First-principles data

compound  space group  theory  result
orthorhombic Zr2Ti3Al3  F222  EAM (force field)  volume of the conventional unit cell 611.1 Å³; number of formula units Z 4; volume per atom 19.10 Å³
orthorhombic CS2  Pbcn  r2SCAN+D3(BJ)  volume of the conventional unit cell 316.2 Å³; number of atoms in the cell 12
rhombohedral Ba4BN3H2  R-3m  HSE06  volume of the conventional unit cell (hexagonal axes) 689.1 Å³; number of atoms in the cell 30; volume per atom 22.97 Å³
tetragonal ScTiN2  P4/mmm  r²SCAN  volume of the conventional unit cell (4 atoms) 41.32 Å³; volume per atom 10.33 Å³
orthorhombic KMn3TaO9  Pmn2_1  PBE+U  volume of the conventional unit cell 353.9 Å³; number of atoms in the cell 28
monoclinic YMo3O11  P2_1  r2SCAN+U  volume of the conventional unit cell (Z = 2) 433.2 Å³; volume per atom 14.44 Å³
TaIrB3  Cmcm  r²SCAN  volume of the conventional unit cell 190.6 Å³; number of formula units Z 4
monoclinic Nb3PdPt6Au2  Cm  r²SCAN  volume of the conventional unit cell (Z = 4) 769.4 Å³
Sr3HfMn2O9  P-3m1  PBEsol  volume of the conventional unit cell 174.3 Å³; number of formula units Z 1
V5O11  C2/m  r²SCAN  volume of the conventional unit cell (Z = 2) 394.6 Å³
monoclinic GaAl5Sb6  Pm  SevenNet-l3i5 (machine-learned potential)  volume of the conventional unit cell (12 atoms) 362.3 Å³
cubic ordered Zn0.5Cd0.5In2O4  F-43m  PBEsol  volume of the conventional unit cell 748.2 Å³; number of atoms in the cell 56
Ba2SbI  P3m1  SCAN  volume of the conventional unit cell 211.2 Å³; number of atoms in the cell 4
monoclinic Sr2Ge3S8  C2/m  r²SCAN  volume of the conventional unit cell (26 atoms) 603.4 Å³
triclinic Ge4S5O3  P1  r2SCAN+rVV10  volume of the conventional unit cell 240.6 Å³; number of atoms in the cell 12
tetragonal NaLaO2  I4_1/amd  MACE-MPA-0 (machine-learned potential)  volume of the conventional unit cell (16 atoms) 265.5 Å³
orthorhombic In2AlN3  Imm2  PBE  volume of the conventional unit cell 170.8 Å³; number of atoms in the cell 12
monoclinic Ba2YAu5S6  C2/m  PBEsol  volume of the conventional unit cell (28 atoms) 621.5 Å³
orthorhombic Ga2Se2Te  Immm  vdW-DF3-opt2  volume of the conventional unit cell 242.2 Å³; number of atoms in the cell 10; volume per atom 24.21 Å³
Tm3NiGe4  Cc  PBE  volume of the conventional unit cell (32 atoms) 656.3 Å³
ScZrN2  P4/nmm  r²SCAN  volume of the conventional unit cell 93.60 Å³; number of atoms in the cell 8
trigonal ordered Hg0.5Zn0.5S0.75Se0.25  P3m1  PBEsol  volume of the conventional unit cell (8 atoms) 183.8 Å³
monoclinic ordered W0.5Mo0.5S0.5Se1.5  Pm  PET-OMAD-S+D3(BJ) (machine-learned potential)  volume of the conventional unit cell 218.1 Å³; number of atoms in the cell 12
rhombohedral La2Y3P4  R-3m  r²SCAN  volume of the conventional unit cell (hexagonal axes, 27 atoms) 721.7 Å³